Computed values

At the SevenNet-0 (machine-learned potential) level, tetragonal BaPbSn2O6 [I-42m, #121] shows a unit cell volume of 287.3 Å³ and a number of atoms in the cell of 20. According to SevenNet-0 (machine-learned potential), Li2AgAuO2 [Fmmm] has a cell volume V (Z = 8) of 664.2 Å³. According to DFT-PBEsol, hexagonal PrPtPdGa [P63mc, #186] has a conventional cell volume of 151.6 Å³ and a number of formula units Z of 2. At the DFT-PBEsol level, monoclinic ordered Ta0.25Nb0.75B [Cm, #8] shows a unit cell volume (16 atoms) of 179.0 Å³. According to rev-vdW-DF2, monoclinic InGa5TeSe3S2 [Cm, #8] has a unit-cell volume (Z = 2) of 621.7 Å³. At the DFT (r2SCAN) level, orthorhombic In2Ta2O5 [Amm2, #38] shows a unit cell volume of 2405 Å³ and a number of formula units Z of 16. According to DFT (r2SCAN), Cs2Pb2I2Cl3Br [Amm2] has a unit cell volume of 805.3 Å³ and a number of atoms in the cell of 20. According to DFT-PBEsol, orthorhombic ordered In4.5Ga0.5Pb [Pmmm, #47] has a unit cell volume of 310.3 Å³ and a number of atoms in the cell of 12.